Simulation summary

At the r²SCAN level, In$_{4}$GaAlN$_{6}$ (Cm) shows a unit cell volume of 332.3 Å³, a number of atoms in the cell of 24 and a volume per atom of 13.84 Å³.
According to r2SCAN+U, Ba$_{2}$AlCr$_{2}$F$_{11}$ (P3$_{2}$) has a unit cell volume of 673.4 Å³ and a number of formula units Z of 3.